DFT results

[r2SCAN+rVV10 shifted to the HSE06 gap] monoclinic Mg2HgTe3 in Cc, No. 9: RI (long-wavelength limit) = 2.57, electronic dielectric constant = 6.59, RI at 589 nm = 3.02, optical anisotropy Δn in the long-wavelength limit = 0.024, birefringence Δn at 589 nm = 0.102, E_onset (direct absorption, α = 1/μm) = 2.11 eV
[HSE06 hybrid DFT] amorphous Ga40O60 (at.%), Gd-on-Ga substitution (Gd_Ga), averaged over sites (remark: this method missed its lab check; a learned potential made the glass; only 1 of 6 sites gave a value): vertical trap level above the valence band edge for q = 0 → +1 = -0.19 eV, EC − Et, vertical transition 0 → +1 = 3.90 eV
[r2SCAN meta-GGA] BiRhTe in Pmn21: mean net atomic charge of Bi from Bader analysis = 0.45 e, mean net atomic charge of Rh from Bader analysis = -0.37 e, mean net atomic charge of Te from Bader analysis = -0.08 e
[MS1] tetragonal ZrNbMo2Cr4C4 in I4mm, No. 107, external pressure of 5 GPa: theoretical energy gap = 0.00 eV
[r2SCAN meta-GGA] MoNiB2 in P21/m: electronic density of states at the Fermi level N(EF) = 0.25 per eV per atom
[DFT (PBEsol)] cubic LaMg5 in F-43m, No. 216: V/N = 25.5 Å^3/atom
[r2SCAN meta-GGA] Li3HfV2S6 in C2/m: V–S nearest-neighbor distance = 2.44 angstrom, Hf–S nearest-neighbor distance = 2.52 angstrom, Li–S nearest-neighbor distance = 2.55 angstrom
[rVV10] monoclinic diindium pentatelluride in C2/m, No. 12, uniaxially strained by +2.25% along [010], zero transverse strain (remark: without LO-TO splitting): highest-frequency Γ mode without LO–TO splitting = 181 cm^-1
[r2SCAN meta-GGA] CuIrS2 in P2/m: average Bader volume of Cu = 14.8 Å3, average Bader volume of Ir = 15.5 Å3, average Bader volume of S = 18.4 Å3
[r2SCAN meta-GGA] GdC6N9 in Cmcm: effective mass of electrons along the crystallographic a axis = 37 m0
[r2SCAN+rVV10] tetragonal Mg4MnSe5 in I-4, No. 82: V/N = 25.8 Å^3/atom
[r2SCAN meta-GGA] Ho3Al2 in P42/mnm (remark: metallic, and in good metals electrons carry most of the heat): Pugh's ductility index (B/G) = 1.55, compressional wave velocity = 4.07 km s⁻¹, transverse wave speed cT = 2.40 km s⁻¹, average sound velocity = 2.66 km s⁻¹, Debye temperature = 270 K, κph,min = 0.57 W/(m·K)
[r2SCAN+rVV10 with dielectric-dependent hybrid r2SCAN band edges] I-42d CuAlSe2(110)/P-4m2 AlGaAs2(100) [zincblende (110)] (remark: not checked against measurements): barrier height for holes going from CuAlSe2 to AlGaAs2 = -0.48 eV, barrier height for electrons going from AlGaAs2 to CuAlSe2 = 0.23 eV
[r2SCAN+rVV10] rhombohedral Tl3Ce3ZrSe8 in R-3m, No. 166: density-of-states mass of conduction electrons = 0.79 m0, effective density of states in the conduction band at 300 K = 1.8e+19 per cm³, ΔE to next CB (same spin) = 0.28 eV, energy offset to the CBM of the other spin channel = 0.08 eV, hole density-of-states effective mass = 22 m0, VB effective density of states at 300 K = 2.6e+21 per cm³
[r2SCAN meta-GGA] cubic Mg2RhPt in Fm-3m, No. 225: absorption cross section per particle volume (C_abs/V) for a small sphere immersed in water, 400 to 700 nm = 21 μm²/μm³, absorption cross section per particle volume (C_abs/V) for a small sphere immersed in water, 700 to 1350 nm = 4.9 μm²/μm³
[HSE06 hybrid DFT] rhombohedral Cu3VTe3S(11-20) slab in R3m, No. 160, top layer Te (out of CuTe), then Cu (out of CuTe) and CuVTeS, from the bulk band edges: surface electron affinity = 3.59 eV
[r2SCAN meta-GGA] triclinic Pd2Pt4Sn in P1, No. 1: average Bader volume of Pd = 14.7 Å3, average Bader volume of Pt = 16.8 Å3, average Bader volume of Sn = 13.7 Å3
[r2SCAN meta-GGA] Ti3SbN in Pm-3m: ρ_calc = 6.25 g cm⁻³, cohesive energy per atom = 5.26 eV atom⁻¹, electronic density of states at the Fermi level N(EF) = 0.673 per eV per atom
[HSE06 hybrid DFT] CdZn4SSe4 in R3m: V/N = 23.6 Å^3/atom
[r2SCAN+rVV10] rhombohedral Y5BiSb4 in R-3m, No. 166: ε″ (interband, 0.5 eV) = 3.3, ε″ (interband, 0.75 eV) = 0.91, ε″ (interband, 1 eV) = 8.6, ε″ (interband, 1.25 eV) = 14, ε″ (interband, 1.5 eV) = 14, ε″ (interband, 2 eV) = 12
[rVV10] trigonal PtSSe in P-3m1, No. 164: lowest optical phonon frequency at Γ (imaginary shown as negative) = 33.20 cm^-1
[r2SCAN + spin-orbit coupling] orthorhombic ordered Hg0.75Cd0.25Te in Pmn21, No. 31, holes (remark: The undoped crystal's own electrons and holes change the coefficient by 10 μV/K or more up to 10¹⁹ per cm³ at 300 K, up to 10¹⁹ at 600 K and up to 10²⁰ at 900 K, and the second set's often at heavier doping and lower temperature too. Those values, of which some even have their sign reversed, hang on the gap, and on giving electrons and holes the same relaxation time. r2SCAN can close a real gap): Seebeck coefficient S at T = 900 K and doping concentration 1e+18 cm⁻³ = -66 μV/K, Seebeck coefficient S at T = 900 K and doping concentration 1e+19 cm⁻³ = -16 μV/K, Seebeck coefficient S at T = 900 K and doping concentration 1e+20 cm⁻³ = 176 μV/K, Seebeck coefficient S at T = 900 K and doping concentration 1e+21 cm⁻³ = 72 μV/K
[r2SCAN meta-GGA] monoclinic ZrCu in P21/m, No. 11: elastic constant C44 = 64.9 GPa, elastic constant C55 = 23.5 GPa, elastic constant C66 = 55.9 GPa, elastic constant C15 = -10.7 GPa, elastic constant C25 = -10.9 GPa, elastic constant C35 = 22.1 GPa
[HSE06 hybrid DFT] orthorhombic Tl2BaI4 in Cmmm, No. 65: theoretical energy gap = 2.62 eV